DFT results

r2SCAN predicts that trigonal Ti4NbSe8 (P-3m1) has a volume of the unit cell of 280.3 Å³, a number of atoms in the cell of 13 and a volume per atom of 21.56 Å³.